Calculated properties

MnGa [P213] by PBEsol+SOC (remark: another spin order may be lower) -> total magnetic moment per formula unit 2.82 μB
cubic Co3Fe [Pm-3m, No. 221] by r²SCAN+rVV10 -> total magnetic moment per formula unit 8.14 μB
monoclinic S2O3Cl3 [C2, No. 5] by r²SCAN+D4 -> total magnetic moment per formula unit 0.00 μB
ordered inverse spinel manganese orthotitanate by r2SCAN meta-GGA -> total magnetic moment per formula unit 0.00 μB
Tl3Bi2O4Br3 [P4/mmm] by r²SCANh -> total magnetic moment per formula unit 0.00 μB
orthorhombic KGeVO4 [Pna2_1, No. 33] by r2SCAN meta-GGA (remark: another spin order may be lower) -> total magnetic moment per formula unit 2.00 μB
orthorhombic Pt2Fe5Pd [Imm2, No. 44] by DFT (PBEsol) (remark: another spin order may be lower) -> total magnetic moment per formula unit 14.46 μB
orthorhombic arsenic dioxide [Pnma, No. 62] by r²SCAN+rVV10 -> total magnetic moment per formula unit 0.00 μB
orthorhombic TiNbTc [Pnma, No. 62] by r2SCAN meta-GGA -> total magnetic moment per formula unit 0.00 μB
natrochalcite-type NaNi2Mo2O10H3 by r²SCAN+U -> total magnetic moment per formula unit 0.00 μB
chalcopyrite AgFeSe2 [I-42d, No. 122] by AM05 -> total magnetic moment per formula unit 0.00 μB
orthorhombic CoNiB [Fmmm, No. 69] by AM05 (remark: other calculations of this phase find no net moment) -> total magnetic moment per formula unit 0.61 μB
orthorhombic HoNiSi2 [Cmcm, No. 63] by r2SCAN meta-GGA (remark: 4f moments left out) -> total magnetic moment per formula unit 0.00 μB
CaTaN2 [R-3m] by r2SCAN meta-GGA -> total magnetic moment per formula unit 0.00 μB
Bi2Te3-type indium(III) telluride by rev-vdW-DF2 -> total magnetic moment per formula unit 0.00 μB
SrCr2Ga3 [Cmcm] by DFT (PBE) (remark: another spin order may be lower) -> total magnetic moment per formula unit 1.53 μB
hauerite (manganese disulfide) [Pa-3, No. 205] by r2SCAN meta-GGA -> total magnetic moment per formula unit 0.00 μB
tetragonal MnAgAl2 [P4/mmm, No. 123] by DFT (PBE) (remark: other calculations of this phase find no net moment) -> total magnetic moment per formula unit 2.03 μB
trigonal PbB2O3F2 [P31m, No. 157] by r2SCAN meta-GGA -> total magnetic moment per formula unit 0.00 μB
InCrO3 [Pnma] by r²SCAN+U+rVV10 -> total magnetic moment per formula unit 0.00 μB
cubic cesium hexachlororhenate [Fm-3m, No. 225] by r²SCAN+rVV10 -> total magnetic moment per formula unit 0.00 μB
hexagonal BaSr4InAl5 [P-6m2, No. 187] by r2SCAN meta-GGA -> total magnetic moment per formula unit 0.34 μB
trigonal vanadium diselenide [P-3m1, No. 164] by optB88-vdW -> total magnetic moment per formula unit 0.00 μB
monoclinic Nb2VS6 [Cm, No. 8] by r²SCAN+D3(BJ) (remark: another spin order may be lower) -> total magnetic moment per formula unit 2.87 μB
trigonal Ba5BeTa24O66 [P3, No. 143] by r2SCAN meta-GGA -> total magnetic moment per formula unit 0.00 μB
rhombohedral Ge2AsS2 [R3m, No. 160] by DFT (PBE) -> total magnetic moment per formula unit 0.00 μB
Ca5(PO4)3Br [P63/m] by HSE06 hybrid DFT -> total magnetic moment per formula unit 0.00 μB
FrNi(SeO4)2 [P-1] by r²SCAN+U -> total magnetic moment per formula unit 0.00 μB
Hg3Cd8SnS12 [P1] by HSEsol -> total magnetic moment per formula unit 0.00 μB
trigonal SrVSeO6 [P-31c, No. 163] by r2SCAN meta-GGA -> total magnetic moment per formula unit 0.00 μB
monoclinic difluorochloronium hexafluoroarsenate [C2/c, No. 15] by r²SCAN+rVV10 -> total magnetic moment per formula unit 0.00 μB
LiPdCl4 [P-1] by r²SCAN+rVV10 -> total magnetic moment per formula unit 0.00 μB